Simulation summary

With MACE-MPA-0 (machine-learned potential), we obtain for YCdInO4 [R3m] a VRH shear modulus G of 27.70 GPa, a Young's modulus E in the Hill approximation of 77.37 GPa, an elastic stiffness constant C11 of 185.9 GPa, an elastic stiffness constant C12 of 146.4 GPa, an elastic stiffness constant C13 of 71.90 GPa and an elastic stiffness constant C33 of 185.6 GPa.

Calculations on Ca1 Mg1 O8 Ti4 [Amm2] with SevenNet-l3i5 (machine-learned potential) yield a VRH shear modulus G of 73.45 GPa, a Young's modulus E in the Hill approximation of 193.9 GPa, a maximum phonon frequency at Γ (simulation cell) of 584.8 1/cm, an E_mix (ref. CaTi2O4 and MgTi2O4, both Cmcm) of 5.974 meV/atom, a Poisson's ratio from the Hill-averaged bulk and shear moduli of 0.320 and a polycrystalline longitudinal sound velocity of 7.989 km s⁻¹.

Calculations on In1 Ni1 O3 [R3c] with PET-OMat-S (machine-learned potential) yield a VRH shear modulus G of 53.18 GPa, a Young's modulus E in the Hill approximation of 140.4 GPa, an elastic stiffness constant C11 of 227.5 GPa, an elastic stiffness constant C12 of 124.0 GPa, an elastic stiffness constant C13 of 81.57 GPa and an elastic stiffness constant C33 of 167.2 GPa.

Calculations on Br1 I1 Na2 [R-3m] with SevenNet-l3i5 (machine-learned potential) yield a VRH shear modulus G of 8.25 GPa, a Young's modulus E in the Hill approximation of 21.24 GPa, a relative energy E_rel (reference: Imma structure) of -6.34 meV/atom, a Poisson's ratio from the Hill-averaged bulk and shear moduli of 0.286, a polycrystalline longitudinal sound velocity of 2.865 km s⁻¹ and a polycrystalline transverse sound velocity of 1.567 km s⁻¹.

Calculations on RuCu3Al5 [I-4m2] with PET-OMat-S (machine-learned potential) yield a VRH shear modulus G of 33.59 GPa, a Young's modulus E in the Hill approximation of 91.39 GPa, an elastic stiffness constant C11 of 137.0 GPa, an elastic stiffness constant C12 of 102.4 GPa, an elastic stiffness constant C13 of 88.00 GPa and an elastic stiffness constant C33 of 152.4 GPa.

Calculations on Ga2 O8 P1 Ta1 [Cmmm] (P = 6 GPa) with r²SCAN yield a VRH shear modulus G of 132.3 GPa, a Young's modulus E in the Hill approximation of 340.8 GPa, a Poisson's ratio from the Hill-averaged bulk and shear moduli of 0.288, a polycrystalline longitudinal sound velocity of 7.957 km s⁻¹ and a polycrystalline transverse sound velocity of 4.344 km s⁻¹.

Calculations on Al2 Hg3 Se6 [R3] with MACE-MPA-0 (machine-learned potential) yield a VRH shear modulus G of 13.60 GPa, a Young's modulus E in the Hill approximation of 35.17 GPa, an elastic stiffness constant C11 of 42.01 GPa, an elastic stiffness constant C12 of 19.29 GPa, an elastic stiffness constant C13 of 17.46 GPa and an elastic stiffness constant C33 of 65.78 GPa.

Calculations on Co2 Mo1 W3 [Fmm2] with PET-OMat-S (machine-learned potential) yield a VRH shear modulus G of 109.1 GPa, a Young's modulus E in the Hill approximation of 287.8 GPa, a Poisson's ratio from the Hill-averaged bulk and shear moduli of 0.319, a polycrystalline longitudinal sound velocity of 5.237 km s⁻¹, a polycrystalline transverse sound velocity of 2.698 km s⁻¹ and a Debye characteristic temperature from elastic data of 372.0 K.